First-principles data

Formula	Symmetry	Theory	Remark	Result
Pt2Si3	P6_3/mmc	DFT (PBEsol)	-	volume of the unit cell 158.0 Å³; number of atoms in the cell 10; volume per atom 15.80 Å³
Pd9InGa2	P4/mmm	r2SCAN meta-GGA	-	cell volume (Z = 1) 181.3 Å³
Ca2WSe5	C2	PET-OMAD-S (machine-learned potential)	-	volume of the conventional unit cell 462.1 Å³; number of formula units Z 2
RhAs3	Im-3	SCAN	-	unit-cell volume 605.1 Å³; number of formula units Z 8; volume per atom 18.91 Å³
Ti2NbSn	P42/mmc	r2SCAN meta-GGA	-	unit cell volume 146.4 Å³; number of formula units Z 2; volume per atom 18.30 Å³
TaNb2MoCo8	P3m1	HISS	doubtful: the cell isn't fully relaxed	unit cell volume (Z = 1) 163.2 Å³
Cs2TlHCl6	I4mm	r2SCAN+rVV10	-	cell volume V (Z = 2) 577.4 Å³; volume per atom 28.87 Å³
ZrSnPt3Se10	P3m1	rVV10	-	unit cell volume 354.8 Å³; number of formula units Z 1
TaPt3	Pm-3m	SevenNet-l3i5 (machine-learned potential)	-	volume of the conventional unit cell 64.07 Å³; number of atoms in the cell 4
NaBa2VO5	Cc	r2SCAN meta-GGA	-	volume of the conventional unit cell 601.6 Å³; number of formula units Z 4
U3NbSb5	P6_3/mcm	DFT (PBEsol)	-	unit cell volume 421.0 Å³; number of formula units Z 2; volume per atom 23.39 Å³
La3RhTe2	I4/mmm	PET-OMat-S (machine-learned potential)	-	cell volume V (Z = 2) 386.3 Å³